## Cu2S2O7 in C2/c, no. 15
DFT-r2SCAN results
magnitude of the S quadrupole coupling constant: 11.4 MHz
highest ν_NQR(S): 5.88 MHz

## Ga4Co3Mn in P4/mmm, no. 123
DFT-r2SCAN results
density of electronic states at εF: 0.36 per eV per atom

## NaRbS in F-43m, no. 216
PET-MAD-S 1.6 (machine-learned potential) results
lowest ω_opt(Γ) (< 0 if imaginary): 103.4 cm⁻¹

## B2NP in Pmn21, no. 31
MS0 results
computed lowest direct band-gap energy E_dir: 1.334 eV

## trigonal PtSe2(0001) grown on monoclinic Ta2O5(110), lattice match 3
r2SCAN+rVV10 results
remark: this method failed a lab check: work of separation
work of separation per unit area: 0.469 J/m²

## PbI2/BiClTe van der Waals heterostructure
r2SCAN+rVV10 results
Eb: 9.33 meV/Å^2
d_int: 3.769 Å
interfacial dipole: -0.038 eV

## HfI4 (hafnium tetraiodide) in C2/c, no. 15, Zr substituting for Hf, in the growth limit that most favours this defect
r2SCAN+rVV10 with HSE06 band edges results
ΔHf (EF = E_VBM + Eg/2): 0.21 eV

## Mg5Na in P6/mmm, no. 191, in the unit cell of SrMg5
DFT-HSE06 results
C33: 64.79 GPa
C44: 21.02 GPa
Hill-averaged Poisson ratio: 0.181
longitudinal sound velocity vl (polycrystalline): 5.736 km s⁻¹
polycrystalline shear wave velocity: 3.578 km s⁻¹
Debye temperature ΘD from the average sound velocity: 386.0 K

## CaP2S6 in C2/c, no. 15
DFT-r2SCAN results
root-mean-square displacement of sulfur atoms along a at 298 K: 0.133 Å
rms displacement of S along the b axis at 298 K: 0.157 Å
rms displacement of S along c at 298 K: 0.140 Å

## IrIn2O6 (101) surface in P42/mnm, no. 136, top layer InO, then O, from the bulk band edges
DFT-r2SCAN results
surface EA: 5.60 eV

## alpha-V3S
PBEsol+DMFT results
largest paramagnetic-state d-shell local moment at long times: 0.227 Bohr magnetons
largest instantaneous d-electron local moment: 1.903 Bohr magnetons
mass enhancement m*/m: 1.332

## MoIn2O6 in P42/mnm, no. 136, vanadium substituting for In
r2SCAN with HSE06 band edges results
remark: further charges may be stable; Its formation energy is below zero at every Fermi level, so either the crystal takes up this defect in bulk, or a competing phase that would limit it isn't listed
(+2/+1) charge transition level above the VBM: 2.11 eV

## Ca5Si2N6 in C2/m, C on N's site, site 4i at 0.36 0 0.07
DFT-HSE06 results
(+1/0) charge transition level above the VBM: 0.16 eV
(+1/0) charge transition level below the CBM: 3.56 eV
(0/-1) charge transition level above the VBM: 1.40 eV
(0/-1) charge transition level below the CBM: 2.32 eV

## In5As4Sb in I-4m2, +2.4% uniaxial strain along [001]
PET-OMAD-S+D3(BJ) (machine-learned potential) results
lowest ω_opt(Γ) (< 0 if imaginary): 34.31 cm⁻¹

## Sr3Ba4 in I4/mmm, no. 139
DFT-r2SCAN results
volumetric mass density: 3.07 g/cc

## Y2Ru2O7 (yttrium ruthenate) in Fd-3m, no. 227
r2SCAN shifted to the HSE06 gap results
direct contribution to the absorption coefficient at 589 nm: 10 per μm
ideal PCE at 0.5 μm absorber thickness (direct transitions only): 21.3 %

## NbLiRbF6 in P-31c, no. 163
DFT-HSE06 results
size of the largest magnetic moment inside any niobium atomic sphere: 0.50 Bohr magnetons

## BeSrGe2O6 in C2/c, no. 15
DFT-r2SCAN results
computed minimum direct band gap: 3.97 eV

## Zn9La2Sr in R-3m, no. 166
DFT-r2SCAN results
avg. Bader vol. (Sr): 19.0 Å³
avg. Bader vol. (La): 23.4 Å³
avg. Bader vol. (Zn): 18.9 Å³

## PtSm2BaO5 in P4/mbm, no. 127, T = 600 K
DFT-r2SCAN results
lattice thermal conductivity (kL): 1.8 W/mK
κL (isotopically pure): 1.8 W/mK
lattice thermal conductivity at a crystallite size of 100 nm: 1.7 W/mK
phonon thermal diffusivity Dph: 0.69 mm²/s
CV per unit volume: 2.68 MJ/(m³ K)
heat-capacity-weighted relative anharmonic linewidth (% of phonon frequency): 6.7

## Li5TaO5 in C2/m, (010) surface, ending in Li5TaO5 over Li5TaO5, from the bulk band edges
DFT-r2SCAN results
surface ionization energy: 5.80 eV

## InTmCaCl6 in P-31c, no. 163
r2SCAN+rVV10 results
remark: 4f levels left out
hull distance: 26 meV per atom
volumetric mass density: 3.26 g/cc

## Sb3Ga3N5As in P3m1, no. 156, under biaxial strain of +1% in the (0001) plane, other dimensions fixed
N12 results
computed band gap: 0.00 eV

## Ru4VNb3 in P4/mmm, no. 123
DFT-r2SCAN results
CIELAB lightness: 82
CIELAB a* (+ red, − green): -1
CIELAB b* (+ yellow, − blue): -3
chroma in the CIE L*a*b* colour space: 3

## sinoite (disilicon dinitride oxide), C-H pair (C_N–H_i)
DFT-HSE06 results
binding energy Eb (positive = bound) for EF at the VBM: -0.01 eV
binding energy Eb (positive = bound) for EF at midgap: 2.80 eV
binding energy Eb (positive = bound) for neutral pair from neutral constituents: 4.53 eV

## PtRh2Sm (0001) surface in R-3m, no. 166
DFT-r2SCAN results
oxygen adsorption energy calculated with the r²SCAN functional: -0.36 eV
CO adsorption energy (r2SCAN): -2.70 eV
ΔE(O*) − ΔE(CO*) computed with r2SCAN: 2.343 eV

## InIrZrMg in F-43m, no. 216, -3% [110] uniaxial strain
PET-OMat-S (machine-learned potential) results
elastic strain energy: 6.767 meV per atom
uniaxial stress (tension positive): -3.915 GPa

## CrInO4 in Cmcm, no. 63
r2SCAN+U results
remark: without LO-TO splitting
highest Γ-point phonon frequency: 923 cm⁻¹

## InxAl1−xP (x = 0.375)/InxAl1−xP (x = 0.5) heterostructure, strained to GaAs (001)
HSE06+SOC results
conduction band offset Ec(second layer) − Ec(first layer): 0.080 eV
valence band offset Ev(first layer) − Ev(second layer): -0.021 eV
computed band gap of the first layer: 2.141 eV
computed band gap of the second layer: 2.199 eV

## Ba(NH3)(BH4)2 in Pnma, electrons
HSE06+SOC results
Seebeck coefficient α for a doping density of 1e+18/cm³ at 600 K: -729 μV/K
Seebeck coefficient α for a doping density of 1e+19/cm³ at 600 K: -530 μV/K
Seebeck coefficient α for a doping density of 1e+20/cm³ at 600 K: -332 μV/K
Seebeck coefficient α for a doping density of 1e+21/cm³ at 600 K: -133 μV/K

## CuBiAg2Se4 (211) surface in I-42m, no. 121
r2SCAN+rVV10 results
surface energy γ: 0.38 J/m²

## CuNi9O10 in P-1, (120) surface, ending in O over CuNi9O8, from the bulk band edges
r2SCAN+U results
surface EA: 3.72 eV